Simulation summary

[DFT-r2SCAN] Ta₂MnB₄ [Immm]: M_tot = 0.00 μB per formula unit
[DFT-r2SCAN] MnCu₄Ni₃O₈ [R-3m] (remark: another spin order may be lower): M_tot = 6.99 μB per formula unit